Computed values

When In<sub>2</sub>Y<sub>2</sub>SeS<sub>5</sub> (P1, No. 1) is calculated with DFT (PBEsol), the bulk modulus K is 71 GPa.

We ran EAM (force field) on AlCuCo (P3m1, No. 156) and found that its stiffness matrix element C44 is 30.51 GPa, its ν<sub>VRH</sub> is 0.341, its speed of sound (longitudinal, polycrystalline) is 4.539 km/s, its transverse acoustic velocity v<sub>T</sub> in polycrystalline form is 2.232 km/s and its Debye temperature from elastic wave velocities is 316.6 K.